DFT results

In2GaP3 in Cmcm, #63 | DFT-PBEsol | conventional cell volume 549.2 Å³ | number of formula units Z 4 | volume per atom 22.88 Å³
Mg4PbSSe4 in R3m, #160 | DFT (r2SCAN) | volume of the unit cell (hexagonal axes, 30 atoms) 645.8 Å³
orthorhombic CoP | DFT-PBEsol | volume of the unit cell (8 atoms) 88.50 Å³ | volume per atom 11.06 Å³
NbZr2Te7 in I4/mmm, #139 | r2SCAN+rVV10 | unit cell volume 1028 Å³ | number of formula units Z 4
ZrSeS2 in P2_1/m, #11 | optB86b-vdW | volume of the conventional unit cell (8 atoms) 177.2 Å³
Hg2Cd6S7Se in P3m1 | DFT-PBEsol | unit cell volume 406.4 Å³ | number of formula units Z 1
AlGaP2 in Pmc2_1, #26 | DFT-PBEsol | conventional cell volume 162.4 Å³ | number of formula units Z 2
BeTb6I12 in R-3, #148 | DFT (r2SCAN) | unit cell volume (hexagonal axes) 2239 Å³ | number of atoms in the cell 57
KAsP2O7 in P21/c | DFT (r2SCAN) | unit cell volume 716.3 Å³ | number of formula units Z 4
Sn2Ge2SeTe3 in Cm, #8 | DFT-PBE | unit-cell volume (16 atoms) 473.7 Å³
fluorite-type LaH2 in Fm-3m | HISS | volume of the conventional unit cell (Z = 4) 180.8 Å³ | volume per atom 15.07 Å³
GaTaO4 in C2/m | hybrid DFT (HSE06) | unit cell volume (24 atoms) 298.1 Å³
NiOHF in Pmn2_1, #31 | r2SCAN+U | unit cell volume 69.12 Å³ | number of atoms in the cell 8
PbVO5SeF in Pbca, #61 | B3LYP | unit cell volume (72 atoms) 1115 Å³ | volume per atom 15.49 Å³
LiC5O4N2H3·H2O in P1 | r2SCAN+rVV10 | unit-cell volume (Z = 1) 164.2 Å³
CuMgO2 in Cmme, #67 | hybrid DFT (HSE06) | unit cell volume 151.6 Å³ | number of atoms in the cell 16
V2WMoO8 in P1, #1 | vdW-DF2 | unit cell volume 133.9 Å³ | number of formula units Z 1
δ-Al3Ni2 in P-3m1, #164 | DFT (LDA) | conventional cell volume 65.55 Å³ | number of atoms in the cell 5
K3Rb3OS2 in Fmm2, #42 | DFT-PBEsol | cell volume 1022 Å³ | number of atoms in the cell 36
AlInO3 in R3c, #161 | DFT-PBE | conventional cell volume (hexagonal axes) 317.4 Å³ | number of atoms in the cell 30
B2 ScRu in Pm-3m | PET-OMAD-S (machine-learned potential) | volume of the conventional unit cell (Z = 1) 31.68 Å³
NbKSe2 in P6_3/mmc, #194 | r2SCAN+rVV10 | cell volume 180.3 Å³ | number of atoms in the cell 8
ZrEuSe3 in Pnma, #62 | DFT (r2SCAN) | volume of the conventional unit cell (Z = 4) 507.0 Å³
Mn2AgAl3 in P4/mmm | DFT (r2SCAN) | unit cell volume 86.02 Å³ | number of formula units Z 1 | volume per atom 14.34 Å³
Ti5Se4S2Cl8 in P-1, #2 | r2SCAN+rVV10 | unit cell volume (Z = 1) 496.8 Å³
CsKNaP in P-3m1 | DFT (LDA) | unit cell volume 250.0 Å³ | number of formula units Z 2
TlHg2LiSe4 in I-42m, #121 | DFT (r2SCAN) | unit cell volume (Z = 2) 454.9 Å³ | volume per atom 28.43 Å³
HgPd2Te3 in P-3m1, #164 | DFT-PBEsol | cell volume 286.8 Å³ | number of atoms in the cell 12
Zr2VN3 in I4/mmm, #139 | DFT (r2SCAN) (remark: not the ground state; doubtful) | unit cell volume 136.9 Å³ | number of atoms in the cell 12
Sn6Pt4CoMg4 in R3m, #160 | DFT-PBE | conventional cell volume (hexagonal axes, Z = 3) 956.2 Å³
RuLiBr4 in I-4, #82 | hybrid DFT (HSE06) | cell volume V (Z = 2) 412.6 Å³
MgPd2Pt2 in Immm, #71 | HSE12 | volume of the conventional unit cell (10 atoms) 151.5 Å³ | volume per atom 15.15 Å³